First-principles data

r2SCAN run on tetragonal AgCuCdGeS4 (I-4, #82) finished: cell volume V = 340.6 Å³, number of atoms in the cell = 16
rVV10 run on monoclinic Zn2F3I (Cm, #8) finished: volume of the conventional unit cell = 261.6 Å³, number of formula units Z = 2, volume per atom = 21.80 Å³
r²SCAN+D4 run on tetragonal dimolybdenum nitride finished: volume of the conventional unit cell = 142.4 Å³, number of formula units Z = 4
PET-OMat-S (machine-learned potential) run on Ti4Au (Fmmm) finished: volume of the unit cell = 344.1 Å³, number of formula units Z = 4, volume per atom = 17.21 Å³
MACE-MPA-0 (machine-learned potential) run on hexagonal ZrNb5N6 (P-6m2, #187) finished: unit cell volume = 132.6 Å³, number of atoms in the cell = 12, volume per atom = 11.05 Å³
HISS run on SrMgZn (P4/nmm) finished: unit-cell volume (Z = 2) = 174.1 Å³, volume per atom = 29.02 Å³
TPSS run on tetragonal K2TeF2Cl4 (I4/mmm, #139) finished: volume of the unit cell = 509.3 Å³, number of atoms in the cell = 18
r2SCAN run on orthorhombic LiBa2HgPSF2 (P2221, #17) finished: cell volume V = 346.9 Å³, number of formula units Z = 2
PBEsol run on tetragonal hafnium diselenide (I41/amd, #141) finished: volume of the unit cell (Z = 4) = 302.8 Å³
PBE+U run on orthorhombic GdMnGe2O7 (Cmme, #67) finished: conventional cell volume (44 atoms) = 524.5 Å³, volume per atom = 11.92 Å³
PBEsol run on FrNa3I4 (Cmmm) finished: unit cell volume = 632.2 Å³, number of atoms in the cell = 16
r²SCANh run on triclinic FeVMoO7 (P-1, #2) finished: volume of the unit cell = 284.2 Å³, number of atoms in the cell = 20
r2SCAN run on monoclinic TaBeGa (C2/m, #12) finished: cell volume V = 158.0 Å³, number of atoms in the cell = 12
r²SCAN+rVV10 run on NaPb3SbS5 (P1) finished: unit cell volume (10 atoms) = 253.4 Å³, volume per atom = 25.34 Å³
PBEsol run on monoclinic Fr2CsHF2 (C2/m, #12) finished: unit cell volume (Z = 4) = 693.3 Å³
r2SCAN run on orthorhombic Mg8AuGa2 (Immm, #71) finished: cell volume V = 434.9 Å³, number of formula units Z = 2